Computed values

- manganese bismuth telluride (R-3m): r2SCANh volume of the conventional unit cell (hexagonal axes, Z = 3) 695.1 Å³
- GaBrF (P-1): PET-OMat-S+D3(BJ) (machine-learned potential) volume of the conventional unit cell (Z = 2) 131.3 Å³, volume per atom 21.89 Å³
- V4Pd2C3 (R-3m): r2SCAN volume of the conventional unit cell (hexagonal axes, 27 atoms) 293.5 Å³
- Bi2RuFeO6 (R3): PET-OMat-S (machine-learned potential) volume of the conventional unit cell (hexagonal axes) 397.0 Å³, number of formula units Z 3
- BaSrNbPbO6 (Pmmm): MACE-MPA-0 (machine-learned potential) volume of the conventional unit cell 159.1 Å³, number of formula units Z 1
- ruthenium tetraoxide (C2/c): r2SCAN volume of the conventional unit cell 312.8 Å³, number of atoms in the cell 20, volume per atom 15.64 Å³
- diindium sulfide (P-3m1): PET-MAD-S 1.6 (machine-learned potential) volume of the conventional unit cell 78.30 Å³, number of atoms in the cell 3, volume per atom 26.10 Å³
- InAlP2 (P-4m2): PBEsol volume of the conventional unit cell (8 atoms) 182.3 Å³
- CNOF5 (P1): rev-vdW-DF2 volume of the conventional unit cell 117.8 Å³, number of atoms in the cell 8
- Y2N (P-3m1): optB88-vdW volume of the conventional unit cell 63.01 Å³, number of atoms in the cell 3
- BiCuCoSn (P3m1): PET-OMat-S (machine-learned potential) volume of the conventional unit cell (Z = 1) 76.81 Å³
- Mo3Si (P42/nbc): r2SCAN volume of the conventional unit cell (Z = 8) 476.2 Å³, volume per atom 14.88 Å³